DFT results

Formula, Symmetry, Method, Volume of the conventional unit cell [Å³], Number of formula units Z
Ba3Sr, P2/m, DFT-r2SCAN, 508.8, 2